{"formula": "TaNbCo3Ag", "sg": "R3m, rhombohedral", "xc": "hybrid DFT (HSE06)", "volume of the unit cell (hexagonal axes) [Å³]": 247.5, "number of formula units Z": 3}
{"formula": "KBrCl2", "sg": "R-3m, rhombohedral", "xc": "DFT-PBEsol", "cell volume V (hexagonal axes) [Å³]": 475.2, "number of atoms in the cell": 12}
{"formula": "SnGeTeSe", "sg": "R3m, rhombohedral", "xc": "r²SCAN+rVV10", "volume of the unit cell (hexagonal axes) [Å³]": 329.9, "number of formula units Z": 3}
{"formula": "LiTlTiF6", "sg": "P312, trigonal", "xc": "DFT-PBEsol", "cell volume V [Å³]": 140.9, "number of atoms in the cell": 9, "volume per atom [Å³]": 15.65}
{"formula": "Y3Ta2N5O2", "sg": "I4/mmm", "xc": "MACE-MPA-0 (machine-learned potential)", "volume of the unit cell [Å³]": 324.1, "number of formula units Z": 2, "volume per atom [Å³]": 13.51}
{"formula": "La2MgSnO6", "sg": "P4/mmm, tetragonal", "xc": "MACE-MPA-0 (machine-learned potential)", "unit cell volume (10 atoms) [Å³]": 130.3}
{"formula": "Ba2WO5", "sg": "Cmc2_1, orthorhombic", "xc": "DFT (r2SCAN)", "unit cell volume (32 atoms) [Å³]": 572.2}
{"formula": "RbHg2O2", "sg": "C2/m, monoclinic", "xc": "DFT (r2SCAN)", "volume of the unit cell [Å³]": 568.2, "number of atoms in the cell": 20}
{"formula": "Rb2NaRhF6", "sg": "Fm-3m, cubic", "xc": "DFT (r2SCAN)", "unit-cell volume [Å³]": 605.5, "number of formula units Z": 4}
{"formula": "LuScSbAs", "sg": "R3m", "xc": "r²SCAN+rVV10", "volume of the unit cell (hexagonal axes) [Å³]": 285.5, "number of atoms in the cell": 12}
{"formula": "VCr2O6", "sg": "Cmmm, orthorhombic", "xc": "PET-OMat-S (machine-learned potential)", "unit-cell volume [Å³]": 367.0, "number of formula units Z": 4, "volume per atom [Å³]": 10.19}
{"formula": "CsLiTeBr5Cl", "sg": "P1, triclinic", "xc": "DFT-PBEsol", "unit cell volume [Å³]": 331.4, "number of formula units Z": 1}
{"formula": "Fe3NiP2", "sg": "Pmn2_1, orthorhombic", "xc": "MACE-MPA-0 (machine-learned potential)", "unit cell volume (12 atoms) [Å³]": 130.1, "volume per atom [Å³]": 10.84}
{"formula": "CaBi2O4", "sg": "C2/m, monoclinic", "xc": "DFT-PBEsol", "cell volume V [Å³]": 239.6, "number of atoms in the cell": 14}
{"formula": "W2NbAl5", "sg": "I4/mmm, tetragonal", "xc": "DFT (r2SCAN)", "cell volume V [Å³]": 247.8, "number of formula units Z": 2}
{"formula": "VWCN", "sg": "P3m1, trigonal", "xc": "DFT-PBEsol", "cell volume [Å³]": 37.84, "number of atoms in the cell": 4}